Formula; Space group; Method; Unit cell volume [Å³]; Number of formula units Z; Volume per atom [Å³]
ScInAlN3; P3m1, trigonal; WC; 64.35; 1; 10.72